Computed values

Crystal  Space group  Functional  Result
Li2SnBr6  R-3, #148  r²SCAN+rVV10  highest-frequency Br NQR line 130 MHz
cubic double perovskite Sr2InSbO6  -  r2SCAN  highest-frequency O NQR line 1.73 MHz
CsLiNbCl6  P-31c, #163  r²SCAN+rVV10  highest-frequency Cl NQR line 8.08 MHz
NaLiBa2H6  Fm-3m, #225  r2SCAN  highest-frequency H NQR line 0.009 MHz
Ba2ScGeO6  Fm-3m, #225  r2SCAN  highest-frequency O NQR line 0.862 MHz
Fr2AuSbCl6  Fm-3m, #225  r²SCAN+rVV10  highest-frequency Cl NQR line 15.6 MHz
Rb2KLuI6  Fm-3m, #225  r²SCAN+rVV10  highest-frequency I NQR line 62.2 MHz